Computed values

Compound  Symmetry  Method  Result
BaLaFe2O6  Fm-3m, No. 225  SevenNet-0 (machine-learned potential)  unit cell volume (Z = 4) 503.0 Å³
Hf6ReGa2  P-62m, No. 189  PBEsol  unit cell volume (Z = 1) 173.5 Å³; volume per atom 19.28 Å³
Cd2SeTe  R-3m, No. 166  PBEsol  unit cell volume (hexagonal axes) 296.8 Å³; number of formula units Z 3
CsNb3S6  P-62m, No. 189  r2SCAN+rVV10  unit cell volume 258.5 Å³; number of atoms in the cell 10
Zn4GeSiO8  I-4, No. 82  rigid-ion Morse (force field)  unit cell volume 327.7 Å³; number of formula units Z 2
Rb3Ga2AlTe6  C2/c, No. 15  r2SCAN+rVV10  unit cell volume (Z = 4) 1790 Å³; volume per atom 37.30 Å³
LiAgTe  F-43m, No. 216  AM05  unit cell volume 278.2 Å³; number of formula units Z 4
Na2Ca(CO3)2  P-4  r2SCAN  unit cell volume 150.5 Å³; number of atoms in the cell 11
Al5PAs3Sb  R3m  PBEsol  unit cell volume (hexagonal axes) 705.5 Å³; number of formula units Z 3
LuMo2Fe10  Immm, No. 71  PBE  unit cell volume (Z = 2) 340.1 Å³
BaZrO3  I4/mcm, No. 140  SevenNet-l3i5+D3(BJ) (machine-learned potential)  unit cell volume 302.6 Å³; number of formula units Z 4
VAg3  Pm-3m, No. 221  r2SCAN+rVV10  unit cell volume 68.11 Å³; number of atoms in the cell 4; volume per atom 17.03 Å³
Y2Sc2InN5  R3m, No. 160  PBEsol  unit cell volume (hexagonal axes) 380.8 Å³; number of formula units Z 3; volume per atom 12.69 Å³
PtCo2Ir2Al5  Cm, No. 8  PBEsol  unit cell volume (20 atoms) 256.7 Å³
LaLuMg2  Fm-3m  r2SCAN  unit cell volume (Z = 4) 456.5 Å³
magnesite (MgCO3)  R-3c  PBE+D3  unit cell volume (hexagonal axes, 30 atoms) 291.9 Å³
AlSiO3  P-31m, No. 162  HSE06  unit cell volume 107.3 Å³; number of atoms in the cell 10
GaAs  -  r2SCAN+D3(BJ)  unit cell volume (Z = 4) 180.6 Å³; volume per atom 22.57 Å³
C3Si  R3m, No. 160  SevenNet-l3i5 (machine-learned potential)  unit cell volume (hexagonal axes) 95.68 Å³; number of formula units Z 3
Pb2BiI  R-3m, No. 166  HSE06  unit cell volume (hexagonal axes) 448.4 Å³; number of atoms in the cell 12
ordered PdGe0.5Si0.5  Pmn21, No. 31  LDA  unit cell volume 119.4 Å³; number of atoms in the cell 8; volume per atom 14.92 Å³
MnRuNi2Al4  P4/mmm, No. 123  r2SCAN  unit cell volume 100.8 Å³; number of atoms in the cell 8
double perovskite Ba2NiMoO6  Fm-3m  PBE  unit cell volume (Z = 4) 534.8 Å³
TiPd7  I4/mmm, No. 139  PBEsol  unit cell volume 232.2 Å³; number of formula units Z 2
Ba2SrI6  P-62m  HSE06  unit cell volume (9 atoms) 366.8 Å³
r-BN  R3m, No. 160  r2SCAN+rVV10  unit cell volume (hexagonal axes, Z = 3) 52.48 Å³
TaC2O4  Fmmm  r2SCAN+rVV10  unit cell volume 852.3 Å³; number of atoms in the cell 56; volume per atom 15.22 Å³
GeSiO4  P-421m, No. 113  SevenNet-0+D3(BJ) (machine-learned potential)  unit cell volume 104.2 Å³; number of formula units Z 2
AlIn3N4  Pm-3m, No. 221  PBEsol  unit cell volume 93.56 Å³; number of formula units Z 1
YNi2Th2N5  Immm  r2SCAN  unit cell volume (Z = 2) 264.8 Å³; volume per atom 13.24 Å³
cubic perovskite NaNbO3  -  PBEsol  unit cell volume 61.28 Å³; number of formula units Z 1
CsXeF7  P213  r2SCAN  unit cell volume (Z = 4) 619.2 Å³